Calculated properties

At the r2SCAN+rVV10 level, monoclinic Al2GaTe3 (C2/m) shows a B/G ratio of 1.64, a compressional wave velocity of 3.00 km/s, a transverse sound velocity of 1.74 km/s, an average sound velocity of 1.93 km/s, a Debye characteristic temperature of 183 K and an amorphous limit of the lattice thermal conductivity of 0.36 W m⁻¹ K⁻¹.
At the r²SCAN level, the (001) surface of triclinic CrCu2Ba2F12 (P-1) (terminated by F over F) shows a sphere-integrated magnetic moment of the topmost copper atoms of 0.86 μB and a sphere-integrated magnetic moment of the topmost chromium atoms of 2.02 μB.
According to r2SCAN+U, tetragonal Sn2FeCaO6 (P4_2/nmc) (600 K) has a lattice heat conductivity of 2.5 W m⁻¹ K⁻¹, a lattice contribution to thermal conductivity in the isotopically pure limit of 2.5 W m⁻¹ K⁻¹, a lattice thermal conductivity including grain-boundary scattering (100 nm grains) of 2.2 W m⁻¹ K⁻¹, a lattice thermal diffusivity αL of 0.75 mm²/s, a CV per unit volume of 3.27 MJ/(m³ K) and an anharmonic phonon linewidth as a percentage of phonon frequency (weighted by heat capacity) of 6.3.
According to HSE06, diffusion of the La_{Al}-V_{Al} complex in aluminium oxide (corundum, q=-3) (remark: The lowest form has the vacancy as far from the guest as the definition allows, so they may repel, and be kept together only by the definition; this method missed its lab check) has an activation energy for 3D migration of 2.67 eV.
At the HSE06 level, F on the O site in monoclinic calcium metavanadate (C2/m) (Wyck. 4i, x/a = 0.09, y/b = 0, z/c = 0.73) shows a (0/+1) defect level above the top of the valence band of 2.25 eV and a (0/+1) defect level below the bottom of the conduction band of 2.25 eV.
At the r²SCAN level, monoclinic Ir5Co3 (C2/c) shows a volume of 13 Å^3/atom.
According to r²SCAN, Co5MnSe8 (F-43m) has an average net Bader charge per Co atom of 0.64 e, an average net Bader charge per Mn atom of 1.06 e and an average net Bader charge per Se atom of -0.53 e.
According to r2SCAN+rVV10, tetragonal BiSrBa (P4/nmm) has a barium 5p occupation number per atom of 6.0, a barium 5p band centre (filled states only, Fermi level at zero) of -14.54 eV, a bismuth 6s occupation number per atom of 1.9, a bismuth 6s band centre (filled states only, Fermi level at zero) of -10.56 eV, a bismuth 6p occupation number per atom of 4.9 and a bismuth 6p band centre (filled states only, Fermi level at zero) of -2.09 eV.
According to r²SCAN, SnRuSe (P21/c) (remark: metallic, and in good metals electrons carry most of the heat) has a B/G ratio of 2.78, a compressional wave velocity of 4.48 km/s, a transverse sound velocity of 2.21 km/s, an average sound velocity of 2.48 km/s, a Debye characteristic temperature of 271 K and an amorphous limit of the lattice thermal conductivity of 0.67 W m⁻¹ K⁻¹.
At the r²SCAN level, monoclinic In2BaSi3O10 (P2_1/m) shows a static k value of 9.
According to r2SCAN+rVV10, P63mc MgTe(10-10) on Fm-3m Mg2Si(111) has a W_sep of 0.796 J/m^2, a shortest film–substrate distance of 2.70 angstrom and an interface dipole (ID) of 1.29 eV.
According to r²SCAN, Be and Tm on each other's sites in cubic Be13Tm (Fm-3c) (charge: 0) (remark: ends as another defect, in which an exchanged atom lies far from the site that it was given) has an antisite pair formation energy (nearby sites) of 5.74 eV.